Simulation summary

GeH2O4Sr in No. 122 / r²SCAN (remark: signs depend on the cell's orientation) / SHG tensor component d14: -0.58 pm/V
CdMgSe2 in No. 156 / r²SCAN (remark: signs depend on the cell's orientation) / SHG tensor component d33: -10.7 pm/V / SHG tensor component d22: -7.35 pm/V / SHG tensor component d31: 4.19 pm/V
CaFNSr in No. 160 / r²SCAN (remark: signs depend on the cell's orientation) / SHG tensor component d31: 6.89 pm/V / SHG tensor component d22: -6.73 pm/V / SHG tensor component d33: -1.57 pm/V
LaNb7O19 in No. 150 / r²SCAN (remark: signs depend on the cell's orientation) / SHG tensor component d11: 1.08 pm/V